DFT results

compound	symmetry	system	functional	remark	result
monoclinic LiHoO2	P21/c	electrons as charge carriers	HSE06	-	Seebeck coefficient (1e+18 cm⁻³ doping, 300 K) -394 uV/K; Seebeck coefficient (1e+19 cm⁻³ doping, 300 K) -204 uV/K; Seebeck coefficient (1e+20 cm⁻³ doping, 300 K) -64 uV/K
SrCaMgAsP	Cmc21	holes	r2SCAN+SOC	-	Seebeck coefficient (1e+18 cm⁻³ doping, 300 K) 449 uV/K; Seebeck coefficient (1e+19 cm⁻³ doping, 300 K) 258 uV/K; Seebeck coefficient (1e+20 cm⁻³ doping, 300 K) 114 uV/K; Seebeck coefficient (1e+21 cm⁻³ doping, 300 K) 43 uV/K
Ag4SnP10	R3m	electrons	r2SCAN+SOC	The undoped crystal's own electrons and holes change the coefficient by 10 μV/K or more up to 10¹⁹ per cm³ at 300 K, up to 10²⁰ at 600 K and up to 10²⁰ at 900 K, and the second set's often at heavier doping and lower temperature too. Those values, of which some even have their sign reversed, hang on the overlap, and on giving electrons and holes the same relaxation time. r2SCAN can close a real gap. HSE06 gives these bands no gap	Seebeck coefficient (1e+18 cm⁻³ doping, 300 K) 3 uV/K; Seebeck coefficient (1e+19 cm⁻³ doping, 300 K) 1 uV/K; Seebeck coefficient (1e+20 cm⁻³ doping, 300 K) -25 uV/K; Seebeck coefficient (1e+21 cm⁻³ doping, 300 K) -24 uV/K
InAlP2	I-42d	holes	HSE06+SOC	-	Seebeck coefficient (1e+18 cm⁻³ doping, 300 K) 540 uV/K; Seebeck coefficient (1e+19 cm⁻³ doping, 300 K) 346 uV/K; Seebeck coefficient (1e+20 cm⁻³ doping, 300 K) 176 uV/K; Seebeck coefficient (1e+21 cm⁻³ doping, 300 K) 58 uV/K